Tl$_{2}$AgInSb$_{2}$Te$_{2}$Se$_{4}$ (space group P-3m1, no. 164); DFT-r2SCAN; optical permittivity ε$_{opt}$: 20.01; wavenumber of the softest optical phonon: 17 cm-1; max. Gamma-point phonon frequency (incl. LO/TO splitting): 181 cm-1; greatest of the three principal refractive indices: 4.54; average Born effective charge of In: 4.96 e
Cs2Pt3NpS6 (space group Fmmm); DFT-HSE06; theoretical E$_{g}$: 2.02 eV
cobalt scandium nitride CoSc$_{6}$N$_{4}$ (space group I4/mmm, no. 139); DFT-r2SCAN; density: 4.39 g/cm3; ΔE vs. competing phases: 0 meV/atom; cohesive energy E$_{c}$: 6.02 eV/atom; density of states at the Fermi energy: 0.19 per eV per atom
ditungsten nitride (W$_{2}$N) (space group Pmmn, no. 59); DFT-PBEsol; enthalpy of formation: -0.28 eV/atom; vs experimental value: W2N (Fm-3m): formation enthalpy = -71.13 kJ/mol, or -0.24573 eV/atom (298 K)
La-Mg-Co compound La$_{2}$MgCo$_{2}$ (space group Immm, no. 71); DFT-r2SCAN; La 5d contribution to N(E$_{F}$) in states per eV per La atom: 0.50; La 4f contribution to N(E$_{F}$) in states per eV per La atom: 0.046; Co 3d contribution to N(E$_{F}$) in states per eV per Co atom: 0.40
beryllium zinc selenide Be$_{2}$Zn$_{3}$Se$_{5}$ (space group R3m, no. 160); MACE-MPA-0 (machine-learned potential); minimum optical phonon frequency ω$_{min}$ at the Γ point (imaginary modes negative): 40.52 cm-1
BaTi4O9 (space group Pmmn), Cl on O's site, site 4e at 0.25 0.6 0.94; DD-RSH-CAM (remark: further charges may be stable); zero-phonon line for hole capture in charge state 0: 4.02 eV; Franck–Condon relaxation energy on hole trapping by the 0 charge state: 1.10 eV; ⟨ħω⟩ (h⁺ capture, initial q = 0): 84 meV; lower-bound Huang-Rhys factor for capture of a hole by the defect with charge 0: 13.1; classical energy barrier for hole capture by multiphonon emission at charge 0: 1.94 eV; PL peak position for radiative hole capture by the 0 charge state: 2.92 eV
Mg-La-Zn compound Mg$_{2}$LaZn$_{2}$ (space group I4/mmm, no. 139), ε$_{biax}$ = -1% in the (110) plane; SevenNet-l3i5 (machine-learned potential); volume per atom: 22.7 Å3/atom
FeRu2Ir (space group Pnma); DFT-r2SCAN; Fe 3d contribution to N(E$_{F}$) in states per eV per Fe atom: 0.66; Ru 4d contribution to N(E$_{F}$) in states per eV per Ru atom: 0.91; Ir 5d contribution to N(E$_{F}$) in states per eV per Ir atom: 0.76
C$_{18}$H$_{16}$N$_{2}$S$_{2}$ (space group P2$_{1}$/c, no. 14); DFT-HSE06; theoretical minimum vertical gap between the valence and conduction bands: 4.25 eV; bandgap calculated with spin–orbit coupling (SOC): 4.19 eV
Ta-Nb-Al compound TaNb$_{6}$Al (space group Pm-3, no. 200); DFT-r2SCAN; perceptual lightness L*: 83; a* value: 2; CIELAB b* (+ yellow, − blue): 3; chroma (C*$_{ab}$): 3
calcium copper magnesium oxide CaCuMg$_{6}$O$_{8}$ (space group P4/mmm, no. 123); r²SCAN+U; nearest-neighbour Mg–O distance: 1.99 Å; nearest-neighbour Cu–O distance: 2.09 Å; nearest-neighbour Ca–O distance: 2.17 Å